According to r²SCAN+rVV10, orthorhombic Er4PdTe3 in Cmmm (remark: 4f moments left out) has a net moment per formula unit of 0.00 μB.

At the optB86b-vdW level, RuBr2F in Immm (remark: the magnetic order is undecided) shows a net moment of 1.0 μB/formula unit.

According to DFT (PBEsol), hexagonal WVTiC3 in P-6 has a net moment of 0.18 μB/formula unit.

At the r²SCAN+rVV10 level, zinc blende lithium iodide shows a net moment of 0.00 μB/formula unit.